Computed values

| Compound | Space group | Theory | Remark | Result |
|---|---|---|---|---|
| rutile VO2 | P42/mnm | CHGNet 0.3.0 (machine-learned potential) | doubtful: it relaxed to a cell whose proportions differ from the given one's by over 8% | unit cell volume (Z = 2) 61.79 Å³ |
| Hf2Ti2Al3 | Cmmm | DFT (r2SCAN) | - | unit cell volume 245.5 Å³; number of atoms in the cell 14; volume per atom 17.54 Å³ |
| Zr4Hf2B3C | C2 | DFT (PBEsol) | doubtful: it relaxed to a cell whose proportions differ from the given one's by over 8% | unit cell volume (20 atoms) 321.9 Å³; volume per atom 16.09 Å³ |
| CoFe2Cu3 | Pm | MACE-MPA-0 (machine-learned potential) | doubtful | unit cell volume (6 atoms) 70.70 Å³ |
| CdHgC4N4S4 | I-4 | DFT (r2SCAN) | doubtful: two programs disagree under PBEsol | unit cell volume (28 atoms) 573.0 Å³; volume per atom 20.47 Å³ |
| Zn3Cd2O5 | Cmc2_1 | DFT (r2SCAN) | - | unit cell volume 1989 Å³; number of atoms in the cell 160 |
| MnCo2Nb2O8 | C2/c | PBE+U | - | unit cell volume (52 atoms) 618.3 Å³; volume per atom 11.89 Å³ |
| MnCd3Se4 | R3m | DFT (LDA) | not the ground state | unit cell volume (hexagonal axes, Z = 3) 636.4 Å³ |
| titanium(II) oxide | Pm-3m | DFT (PBE) | - | unit cell volume (6 atoms) 67.95 Å³ |
| Zr2Zn2Sn | Cmmm | DFT (r2SCAN) | - | unit cell volume 188.3 Å³; number of atoms in the cell 10 |
| Al4InP5 | I-4 | hybrid DFT (HSE06) | - | unit cell volume (20 atoms) 428.4 Å³ |
| Ag3Nb | P4/nmm | PET-OMat-S (machine-learned potential) | - | unit cell volume 143.1 Å³; number of formula units Z 2 |
| BaBiBS4 | C2/m | DFT (r2SCAN) | - | unit cell volume 716.0 Å³; number of formula units Z 4 |
| Mo2NbTaP4 | Pmm2 | DFT (LDA) | - | unit cell volume (8 atoms) 117.2 Å³ |
| NaSnSb | P63mc | DFT (r2SCAN) | - | unit cell volume (6 atoms) 190.5 Å³ |
| CdI2-type hafnium(IV) telluride | - | DFT (LDA) | - | unit cell volume 82.86 Å³; number of formula units Z 1 |